Computed values

Q: What does r²SCAN+SOC give for cubic PbSnS<sub>3</sub> (Pm-3m, no. 221) (at 12 GPa)?
A: The D(E) averaged from about 0.2 eV below to about 0.2 eV above E<sub>F</sub> is 0.215 states/eV per atom.